DFT-r2SCAN predicts that tetragonal CuAl2AsSe2 (space group I-4m2) (300 K) has a wavenumber below which vibrational modes carry 50% of the heat current of 42 cm⁻¹ and a wavenumber below which vibrational modes carry 90% of the heat current of 111 cm⁻¹.